DFT results

- CoPd5Si3 (cobalt palladium silicide) (space group I-4m2, No. 119): PET-OMat-S (machine-learned potential) C44 41.96 GPa, Hill-averaged Poisson ratio 0.356, polycrystalline longitudinal sound velocity 5.192 km/s, transverse acoustic velocity vT in polycrystalline form 2.453 km/s, elastic Debye temperature θD 332.8 K
- intermetallic Hf6IrCo (space group I4/mmm, No. 139): MACE-MPA-0 (machine-learned potential) C44 52.55 GPa, Hill-averaged Poisson ratio 0.352, polycrystalline longitudinal sound velocity 3.616 km/s, transverse acoustic velocity vT in polycrystalline form 1.729 km/s, elastic Debye temperature θD 215.6 K
- TiAl2Si (titanium aluminum silicide) (space group I-4m2, No. 119): MACE-MPA-0 (machine-learned potential) C44 92.36 GPa, Hill-averaged Poisson ratio 0.210, polycrystalline longitudinal sound velocity 7.972 km/s, transverse acoustic velocity vT in polycrystalline form 4.829 km/s, elastic Debye temperature θD 646.8 K
- BaYSe2F (space group P4/mmm): PET-MAD-S 1.6+D3(BJ) (machine-learned potential) C44 18.95 GPa, Hill-averaged Poisson ratio 0.263, polycrystalline longitudinal sound velocity 4.562 km/s, transverse acoustic velocity vT in polycrystalline form 2.588 km/s, elastic Debye temperature θD 285.6 K
- intermetallic RbMg2Zn2Bi3 (space group R-3m, No. 166): PET-MAD-S 1.6 (machine-learned potential) C44 14.92 GPa, Hill-averaged Poisson ratio 0.232, polycrystalline longitudinal sound velocity 2.959 km/s, transverse acoustic velocity vT in polycrystalline form 1.747 km/s, elastic Debye temperature θD 183.5 K
- intermetallic LaLu2Ga2 (space group I4/mmm, No. 139): PET-OMat-S (machine-learned potential) C44 28.88 GPa, Hill-averaged Poisson ratio 0.283, polycrystalline longitudinal sound velocity 3.388 km/s, transverse acoustic velocity vT in polycrystalline form 1.864 km/s, elastic Debye temperature θD 207.9 K
- Hf4ZrN4 (hafnium zirconium nitride) (space group I4/m, No. 87): PET-MAD-S 1.6 (machine-learned potential) C44 111.3 GPa, Hill-averaged Poisson ratio 0.234, polycrystalline longitudinal sound velocity 5.649 km/s, transverse acoustic velocity vT in polycrystalline form 3.330 km/s, elastic Debye temperature θD 467.5 K
- MnNi3Zn2 (space group P-3m1): MACE-MPA-0 (machine-learned potential) C44 43.94 GPa, Hill-averaged Poisson ratio 0.362, polycrystalline longitudinal sound velocity 5.015 km/s, transverse acoustic velocity vT in polycrystalline form 2.332 km/s, elastic Debye temperature θD 339.9 K
- intermetallic CsKAl2Pb2 (space group P4mm, No. 99): r2SCAN C44 4.89 GPa, Hill-averaged Poisson ratio 0.254, polycrystalline longitudinal sound velocity 2.277 km/s, transverse acoustic velocity vT in polycrystalline form 1.309 km/s, elastic Debye temperature θD 132.4 K
- B5P2As2Sb (space group R3m, No. 160): GFN1-xTB (tight binding) C44 103.8 GPa, Hill-averaged Poisson ratio 0.190, theoretical Vickers hardness (Hv, empirical model) 17.80 GPa, polycrystalline longitudinal sound velocity 7.974 km/s, transverse acoustic velocity vT in polycrystalline form 4.934 km/s, elastic Debye temperature θD 683.9 K
- LuAsO4 (lutetium orthoarsenate) (space group I41/amd, No. 141): PET-OMAD-S (machine-learned potential) C44 46.14 GPa, highest zone-center phonon frequency of the computed cell 830.9 cm^-1, Hill-averaged Poisson ratio 0.298, polycrystalline longitudinal sound velocity 5.371 km/s, transverse acoustic velocity vT in polycrystalline form 2.883 km/s, elastic Debye temperature θD 407.0 K
- LiIBr2 (space group P63/mmc, No. 194): PBEsol C44 -2.65 GPa
- intermetallic TiTaNb2Mo4 (space group R-3m, No. 166): PET-MAD-S 1.6 (machine-learned potential) C44 55.54 GPa, Hill-averaged Poisson ratio 0.344, polycrystalline longitudinal sound velocity 4.751 km/s, transverse acoustic velocity vT in polycrystalline form 2.315 km/s, elastic Debye temperature θD 303.0 K
- intermetallic Ta5W4Co (space group P4/mmm, No. 123): PET-OMat-S (machine-learned potential) C44 57.94 GPa, Hill-averaged Poisson ratio 0.366, polycrystalline longitudinal sound velocity 4.328 km/s, transverse acoustic velocity vT in polycrystalline form 1.988 km/s, elastic Debye temperature θD 261.5 K
- intermetallic Mg4Ta2Ni3Pd3 (space group P4/mmm, No. 123): PET-OMat-S (machine-learned potential) C44 77.75 GPa, Hill-averaged Poisson ratio 0.325, polycrystalline longitudinal sound velocity 4.412 km/s, transverse acoustic velocity vT in polycrystalline form 2.248 km/s, elastic Debye temperature θD 302.5 K
- In2Ga4PBi5 (space group P3m1, No. 156): PBEsol C44 16.40 GPa, Hill-averaged Poisson ratio 0.307, polycrystalline longitudinal sound velocity 3.143 km/s, transverse acoustic velocity vT in polycrystalline form 1.660 km/s, elastic Debye temperature θD 174.9 K
- CdZn3Se3Te (space group R3m, No. 160): PET-MAD-S 1.6 (machine-learned potential) C44 20.54 GPa, Hill-averaged Poisson ratio 0.304, polycrystalline longitudinal sound velocity 3.932 km/s, transverse acoustic velocity vT in polycrystalline form 2.088 km/s, elastic Debye temperature θD 235.7 K
- Ru3Ge (ruthenium germanide) (space group P63/mmc, No. 194): PET-OMAD-S (machine-learned potential) C44 76.88 GPa, Hill-averaged Poisson ratio 0.365
- intermetallic Co10CuPd (space group P-6m2, No. 187), SL with (m, n) = (1, 1): EAM (force field) C44 55.68 GPa, Hill-averaged Poisson ratio 0.347, polycrystalline longitudinal sound velocity 5.286 km/s, transverse acoustic velocity vT in polycrystalline form 2.557 km/s, elastic Debye temperature θD 378.1 K
- Y3PTe2 (space group P-3m1): PET-OMat-S (machine-learned potential) C44 50.74 GPa, Hill-averaged Poisson ratio 0.276, polycrystalline longitudinal sound velocity 4.402 km/s, transverse acoustic velocity vT in polycrystalline form 2.448 km/s, elastic Debye temperature θD 270.5 K
- intermetallic CrCo3 (space group Pm-3m, No. 221): PBEsol C44 216.9 GPa, Hill-averaged Poisson ratio 0.254, polycrystalline longitudinal sound velocity 7.468 km/s, transverse acoustic velocity vT in polycrystalline form 4.290 km/s, elastic Debye temperature θD 656.4 K
- HfSiSe (hafnium silicon selenide) (space group P4/nmm, No. 129): r2SCAN (remark: doubtful: it relaxed to a cell whose proportions differ from the given one's by over 8%) C44 44.55 GPa, Hill-averaged Poisson ratio 0.157, polycrystalline longitudinal sound velocity 3.725 km/s, transverse acoustic velocity vT in polycrystalline form 2.375 km/s, elastic Debye temperature θD 290.2 K
- Ag2TlAlS4 (silver thallium aluminum sulfide) (space group I-4, No. 82): PBEsol C44 22.85 GPa, Hill-averaged Poisson ratio 0.379, polycrystalline longitudinal sound velocity 4.078 km/s, transverse acoustic velocity vT in polycrystalline form 1.803 km/s, elastic Debye temperature θD 213.9 K
- Nb3Co2Mo2 (space group R-3m): PET-OMat-S (machine-learned potential) C44 54.48 GPa, Hill-averaged Poisson ratio 0.352, polycrystalline longitudinal sound velocity 5.261 km/s, transverse acoustic velocity vT in polycrystalline form 2.512 km/s, elastic Debye temperature θD 337.4 K
- intermetallic MgZr4Cu (space group P4/mmm, No. 123): MACE-MPA-0 (machine-learned potential) C44 51.03 GPa, Hill-averaged Poisson ratio 0.293, polycrystalline longitudinal sound velocity 4.379 km/s, transverse acoustic velocity vT in polycrystalline form 2.369 km/s, elastic Debye temperature θD 283.9 K
- AgCu (space group P4/mmm): EAM (force field) C44 57.19 GPa, Hill-averaged Poisson ratio 0.386, polycrystalline longitudinal sound velocity 3.997 km/s, transverse acoustic velocity vT in polycrystalline form 1.723 km/s, elastic Debye temperature θD 235.8 K
- intermetallic HfZrSn (space group I4mm, No. 107): PET-OMat-S (machine-learned potential) C44 79.42 GPa, Hill-averaged Poisson ratio 0.327
- intermetallic SrCa2LaRh (space group P4/mmm, No. 123): PET-OMat-S (machine-learned potential) C44 18.25 GPa, Hill-averaged Poisson ratio 0.248, polycrystalline longitudinal sound velocity 3.719 km/s, transverse acoustic velocity vT in polycrystalline form 2.152 km/s, elastic Debye temperature θD 213.3 K
- Na2InBiCl6 (sodium indium bismuth chloride) (space group R3, No. 146): SevenNet-l3i5 (machine-learned potential) C44 6.29 GPa, Hill-averaged Poisson ratio 0.347, polycrystalline longitudinal sound velocity 2.599 km/s, transverse acoustic velocity vT in polycrystalline form 1.258 km/s, elastic Debye temperature θD 134.4 K
- intermetallic Nb2PtAu (space group P4/mmm, No. 123): PBEsol C44 145.5 GPa, isotropically averaged Drude plasma energy 6.049 eV, intraband plasma frequency ωp (E ∥ ab) 6.445 eV, c-axis Drude plasma frequency 5.167 eV, bulk resistivity × MFP, directional mean 8.527 10⁻¹⁶ Ω m², ρ0λ within the basal plane 7.469 10⁻¹⁶ Ω m²
- intermetallic Au2Al (space group Fm-3m, No. 225): r2SCAN C44 22.64 GPa, Hill-averaged Poisson ratio 0.424, polycrystalline longitudinal sound velocity 3.377 km/s, transverse acoustic velocity vT in polycrystalline form 1.223 km/s, elastic Debye temperature θD 156.8 K
- Fe3Ni4Si (iron nickel silicide) (space group I4/mmm, No. 139): PET-OMat-S (machine-learned potential) C44 103.7 GPa, Hill-averaged Poisson ratio 0.324, polycrystalline longitudinal sound velocity 5.882 km/s, transverse acoustic velocity vT in polycrystalline form 3.004 km/s, elastic Debye temperature θD 448.9 K